crystal  space group  method  remark  result
Tl3Np2ZrS6  No. 12  r²SCAN+rVV10  -  unit cell volume 611.8 Å³; number of atoms in the cell 24; volume per atom 25.49 Å³
Ni2CuIn  P4/mmm  PET-OMat-S (machine-learned potential)  -  unit cell volume 53.21 Å³; number of atoms in the cell 4; volume per atom 13.30 Å³
orthorhombic LaMnO3  -  GGA-PBEsol  -  volume of the conventional unit cell (Z = 4) 233.9 Å³
beta-SiC  -  GGA-PBEsol  -  cell volume V 82.54 Å³; number of formula units Z 4; volume per atom 10.32 Å³
Be2Hg4TeSe5  No. 8  SevenNet-0 (machine-learned potential)  -  unit cell volume 633.9 Å³; number of formula units Z 2
LiTaW3Te2S6  P63/mmc  r²SCAN  -  unit cell volume 514.8 Å³; number of formula units Z 2; volume per atom 19.80 Å³
TiFe2In  No. 123  MS0  doubtful  volume of the unit cell (Z = 1) 60.20 Å³
MnPdPt2  No. 123  r²SCAN  -  volume of the conventional unit cell (Z = 1) 59.44 Å³